GaFe₂V [Fm-3m]; PBEsol; wavenumber of the lowest-lying optical phonon at the Brillouin zone centre (negative if imaginary) 217.2 1/cm; direction-averaged CLTE at room temperature 8.155 10⁻⁶/K; thermodynamic Grüneisen parameter γ_th at room temperature 1.829; constant-pressure heat capacity at room temperature 91.08 J/(mol K); entropy at 298.15 K 96.76 J/(mol K)
Hf₂LiCsS₅ [Cm]; a learned potential, harmonic, at constant volume, on a structure that the potential relaxed and DFT didn't; harmonic heat capacity at 298 K by a learned potential 203.4 J/(mol K)
NiTi3S6 [R-3]; PBEsol+DMFT at 600 K with a fixed double counting; relative DMFT spectral weight of the magnetic ions at the poorer gap edge (taken as 0 for no gap or a gap set by a wide band) 0.0 %; electronic heat capacity coefficient by DMFT 14 mJ/(mol K²) [observed: Ni0.3333TiS2 (alloy): Sommerfeld coefficient 10 mJ/(mol K²)]
Tc₄Cu₃AcO₁₂ [Im-3]; PBEsol, quasi-harmonic to first order, at constant pressure; constant-pressure heat capacity at room temperature calculated with PBEsol 418 J/(mol K)
K₈SeS₃ [Pm-3m]; PET-OMAD-S (machine-learned potential); direction-averaged CLTE at room temperature 26.95 10⁻⁶/K; thermodynamic Grüneisen parameter γ_th at room temperature 1.287; constant-pressure heat capacity at room temperature 299.6 J/(mol K); entropy at 298.15 K 490.9 J/(mol K)
wolframite-type scandium orthotantalate (ScTaO4); PBEsol; direction-averaged CLTE at room temperature 3.706 10⁻⁶/K; thermodynamic Grüneisen parameter γ_th at room temperature 0.755; constant-pressure heat capacity at room temperature 113.04 J/(mol K); entropy at 298.15 K 107.82 J/(mol K)
Al₃Pt₂ [P-3m1]; PBEsol, harmonic, at constant volume; constant-volume heat capacity at 298 K (PBEsol, harmonic approximation) 113.0 J/(mol K)
BaMg2P2 [P-3m1]; PBEsol; wavenumber of the lowest-lying optical phonon at the Brillouin zone centre (negative if imaginary) 106.6 1/cm; direction-averaged CLTE at room temperature 11.70 10⁻⁶/K; in-plane (⊥ c) coefficient of linear thermal expansion at room temperature 10.66 10⁻⁶/K; linear thermal expansion coefficient parallel to the c axis at room temperature 13.79 10⁻⁶/K; thermodynamic Grüneisen parameter γ_th at room temperature 1.247; constant-pressure heat capacity at room temperature 115.50 J/(mol K)
Ag₃Li [Pm-3m]; PBEsol; direction-averaged CLTE at room temperature 18.78 10⁻⁶/K; thermodynamic Grüneisen parameter γ_th at room temperature 1.964; constant-pressure heat capacity at room temperature 97.36 J/(mol K); entropy at 298.15 K 144.84 J/(mol K)
Mg₄CaSrSb₄ [C2/m]; PBEsol; direction-averaged CLTE at room temperature 13.77 10⁻⁶/K; thermodynamic Grüneisen parameter γ_th at room temperature 1.251; constant-pressure heat capacity at room temperature 240.8 J/(mol K); entropy at 298.15 K 370.4 J/(mol K)
SrCa₂NBi [P4/mmm]; PET-OMAD-S (machine-learned potential); direction-averaged CLTE at room temperature 15.73 10⁻⁶/K; thermodynamic Grüneisen parameter γ_th at room temperature 1.565; constant-pressure heat capacity at room temperature 118.40 J/(mol K); entropy at 298.15 K 176.40 J/(mol K)
thallium antimony ditelluride (TlSbTe2) [R-3m]; PET-OMAD-S (machine-learned potential); wavenumber of the lowest-lying optical phonon at the Brillouin zone centre (negative if imaginary) 52.56 1/cm; direction-averaged CLTE at room temperature 25.59 10⁻⁶/K; thermodynamic Grüneisen parameter γ_th at room temperature 1.974; constant-pressure heat capacity at room temperature 103.00 J/(mol K); entropy at 298.15 K 211.64 J/(mol K)
magnesium disulfate (MgS2O7) [C2]; PBEsol, harmonic, at constant volume; constant-volume heat capacity at 298 K (PBEsol, harmonic approximation) 159 J/(mol K)
CuAu-I ordered GaInAs₂ [P-4m2]; PET-OMAD-S (machine-learned potential); wavenumber of the lowest-lying optical phonon at the Brillouin zone centre (negative if imaginary) 53.43 1/cm; direction-averaged CLTE at room temperature 5.224 10⁻⁶/K; thermodynamic Grüneisen parameter γ_th at room temperature 0.586; constant-pressure heat capacity at room temperature 94.76 J/(mol K); entropy at 298.15 K 148.60 J/(mol K)
2H-AgInO2 [P63/mmc]; PET-OMAD-S (machine-learned potential); entropy at 298.15 K 109.24 J/(mol K)
Hf₂YB₆ [R-3m]; PBEsol; direction-averaged CLTE at room temperature 5.133 10⁻⁶/K; thermodynamic Grüneisen parameter γ_th at room temperature 1.340; constant-pressure heat capacity at room temperature 150.39 J/(mol K); entropy at 298.15 K 126.54 J/(mol K)
tungsten aluminium boride MAB phase (WAlB); PBEsol; wavenumber of the lowest-lying optical phonon at the Brillouin zone centre (negative if imaginary) 132.7 1/cm; direction-averaged CLTE at room temperature 6.558 10⁻⁶/K; thermodynamic Grüneisen parameter γ_th at room temperature 1.675; constant-pressure heat capacity at room temperature 58.86 J/(mol K); entropy at 298.15 K 57.90 J/(mol K)
rhombohedral barium metatitanate (BaTiO3) [R3m]; PBEsol, harmonic; ratio of upper to lower edge frequency of the lowest phonon band gap (PBEsol, 1 if no gap) 1.11; PBEsol zero-point energy 58.1 meV per atom; vibrational entropy at 298 K (PBEsol) 108.0 J/(mol K) [observed: BaTiO3 (P4mm): standard entropy 107.9 J/(mol K) (298 K)]
Yb3Mg [Pm-3m]; PET-OMat, quasi-harmonic to first order, at constant pressure (on a structure that the potential relaxed and DFT didn't); C_p at room temperature (MLIP) 98.8 J/(mol K)
Be₃CdTe₄ [I-42m]; PET-MAD, harmonic (on a structure that the potential relaxed and DFT didn't); upper-to-lower edge frequency ratio of the lowest phonon band gap (machine-learning potential, 1 if no gap) 1.91; vibrational zero-point energy calculated with a machine learning force field 41.0 meV per atom; vibrational contribution to the entropy at T = 298 K (ML potential) 255.2 J/(mol K); harmonic heat capacity at 298 K by a learned potential 176.0 J/(mol K)
AgBe2InTe4 [I-4]; PBEsol, harmonic; upper-to-lower edge frequency ratio of the lowest phonon band gap (PBEsol, 1 if no gap) 2.27; PBEsol zero-point energy 34.8 meV per atom; vibrational entropy at 298 K (PBEsol) 293.6 J/(mol K); constant-volume heat capacity at 298 K (PBEsol, harmonic approximation) 180.8 J/(mol K)
RbTi3O5N [C2/m]; a learned potential, harmonic, at constant volume, on a structure that the potential relaxed and DFT didn't; harmonic heat capacity at 298 K by a learned potential 185 J/(mol K)
B2 RuTi [Pm-3m], pressurized to 9 GPa; PET-OMAD-S (machine-learned potential); direction-averaged CLTE at room temperature 6.791 10⁻⁶/K; thermodynamic Grüneisen parameter γ_th at room temperature 1.811; constant-pressure heat capacity at room temperature 45.46 J/(mol K); entropy at 298.15 K 50.40 J/(mol K)
AuBaP [P6₃/mmc]; PBEsol, harmonic; ratio of upper to lower edge frequency of the lowest phonon band gap (PBEsol, 1 if no gap) 1.08; PBEsol zero-point energy 23.2 meV per atom; vibrational entropy at 298 K (PBEsol) 127.2 J/(mol K); constant-volume heat capacity at 298 K (PBEsol, harmonic approximation) 72.0 J/(mol K)